CuAlSnS4 (Imma)
functional: r²SCAN+rVV10
cell volume V (Z = 4): 525.0 Å³